Calculated properties

Task: estimate the DFT (r2SCAN) result for Ta2Ni3S8 (space group Pbam, #55).
Answer: ∂Eg/∂p -23.3 meV/GPa, calculated band-gap deformation potential dE_g/d ln V 0.74 eV, calculated dE_g^dir/d ln V 1.59 eV and hydrostatic bulk modulus 31.8 GPa

Task: estimate the DFT (r2SCAN) result for Sr2TmTaO6 (space group P21/c, #14) (remark: 4f levels left out).
Answer: ∂Eg/∂p 14.5 meV/GPa, calculated band-gap deformation potential dE_g/d ln V -2.28 eV, calculated dE_g^dir/d ln V -2.83 eV and hydrostatic bulk modulus 157 GPa

Task: estimate the r2SCAN+U result for Zn2FeSbO6 (space group R3, #146).
Answer: ∂Eg/∂p 10.6 meV/GPa, calculated band-gap deformation potential dE_g/d ln V -2.08 eV, calculated dE_g^dir/d ln V -2.08 eV, fractional change in magnetic moment per fractional change in volume 0.02 and hydrostatic bulk modulus 197 GPa

Task: estimate the DFT (r2SCAN) result for descloizite (PbZnVO4(OH)).
Answer: ∂Eg/∂p -35.3 meV/GPa, calculated band-gap deformation potential dE_g/d ln V 3.02 eV, calculated dE_g^dir/d ln V 3.02 eV and hydrostatic bulk modulus 85.5 GPa

Task: estimate the r2SCAN+rVV10 result for C22H26N4O4 (space group P-1).
Answer: ∂Eg/∂p -63.4 meV/GPa, calculated band-gap deformation potential dE_g/d ln V 0.63 eV, calculated dE_g^dir/d ln V 0.17 eV and hydrostatic bulk modulus 9.9 GPa

Q: What does r2SCAN+rVV10 give for CoN2F2 (space group P-3m1, #164)?
A: The ∂Eg/∂p is 2.0 meV/GPa, the calculated band-gap deformation potential dE_g/d ln V is -0.04 eV, the calculated dE_g^dir/d ln V is 0.03 eV, the fractional change in magnetic moment per fractional change in volume is 0.00 and the hydrostatic bulk modulus is 20.9 GPa.

Task: estimate the DFT (r2SCAN) result for Sr2PdF6 (space group Cmce, #64).
Answer: ∂Eg/∂p 9.3 meV/GPa, calculated band-gap deformation potential dE_g/d ln V -0.67 eV, calculated dE_g^dir/d ln V -0.58 eV and hydrostatic bulk modulus 72.0 GPa

Q: What does DFT (r2SCAN) give for Gd2Cu2O2SeS (space group P4mm, #99)?
A: The ∂Eg/∂p is 51.4 meV/GPa, the calculated band-gap deformation potential dE_g/d ln V is -4.67 eV, the calculated dE_g^dir/d ln V is -4.67 eV, the fractional change in magnetic moment per fractional change in volume is 0.01 and the hydrostatic bulk modulus is 90.9 GPa.